We ran r2SCAN on AuIn2 (space group P2_1/m, No. 11) and found that its DOS(EF) is 0.38 per eV per atom.

We ran r2SCAN on Ti2PdPtZn4 (space group P-4m2, No. 115) and found that its mean atomic volume is 15 Å3/atom.

When K2YBiSe4 (space group P2/m) is calculated with PBEsol, the ΔHf is -1.3 eV per atom.

We ran PBEsol+DMFT on NiGa2S4 (space group C2/m, No. 12) and found that its largest long-lived d-shell local moment in the paramagnetic state is 1.773 μ_B and its largest instantaneous d-shell moment m_inst is 1.848 μ_B.

We ran PBE0 on K2AuI2Br3 (space group P1, No. 1) and found that its calculated bandgap energy is 1.9 eV.

We ran r2SCAN on Ni2FeAl (space group I4/mmm) and found that its relative change in magnetic moment per unit volumetric strain, (dM/M)/(dV/V) is 0.78 and its bulk modulus −V(∂P/∂V) is 180 GPa.

We ran r²SCAN+rVV10 on La8AuAs3Te4 (space group R-3m, No. 166) and found that its main component Vzz of the EFG tensor at As is 1.03 ×10²¹ V/m², its quadrupole asymmetry parameter for arsenic is 0.93, its As NQCC (absolute value) is 7.78 MHz and its highest zero-field quadrupole resonance frequency of the As nuclei is 4.41 MHz.

We ran r²SCAN+rVV10 on AlGeSe3 (space group P-31m, No. 162) and found that its electron occupation of the 3p subshell per aluminum atom is 1.7, its electron occupation of the 4s subshell per germanium atom is 1.3, its VBM-referenced center of mass of the occupied Ge 4s partial DOS is -9.08 eV, its electron occupation of the 4p subshell per germanium atom is 2.4, its electron occupation of the 4p subshell per selenium atom is 4.4 and its VBM-referenced center of mass of the occupied Se 4p partial DOS is -2.47 eV.

We ran r2SCAN on the (011) surface of ZnMnScS4 (space group Imma) (ending in half a plane of Mn over Zn) and found that its vertical relaxation of surface manganese (negative towards the centre of the slab) is -0.41 Å.

When Ba3SnGe2O8 (space group P-3m1, No. 164) is calculated with r2SCAN (remark: has imaginary modes; without LO-TO splitting), the highest-frequency Γ mode without LO–TO splitting is 804 cm⁻¹.

When RbScTiBr6 (space group C2/c, No. 15) is calculated with r²SCAN+U+rVV10, the Nv at 300 K is 7e+20 cm^-3, the energy separation to the next valence band of the same spin is 0.00 eV and the energy offset to the valence-band maximum of the other spin channel is 2.37 eV.

When Pd6PtAg (space group Fm-3m, No. 225) is calculated with r2SCAN, the real permittivity ε′ at 633 nm is -15 and the imaginary permittivity ε″ at 633 nm is 16.

When BaAuIn5 (space group P4/mmm, No. 123) is calculated with r2SCAN, the main component Vzz of the EFG tensor at Ba is 2.91 ×10²¹ V/m², the quadrupole asymmetry parameter for barium is 0.00, the Ba NQCC (absolute value) is 16.6 MHz and the highest zero-field quadrupole resonance frequency of the Ba nuclei is 8.30 MHz.

We ran PBEsol on ScRhSb (space group Pnma) and found that its ΔHf is -0.9 eV per atom.

When AcNpN2F (space group P4/nmm) is calculated with r2SCAN, the abs(m_spin) on Np (SOC) is 2.26 μ_B and the total ms (with SOC) is 2.76 μB per formula unit.

We ran r²SCAN+rVV10 with HSE06 band edges on cubic GeTe (111) covered by rhombohedral MgTiO3 (0001), coincidence cell 2 and found that its ΔEv (film relative to the substrate) is -4.14 eV and its ΔEc (film relative to the substrate) is 0.842 eV.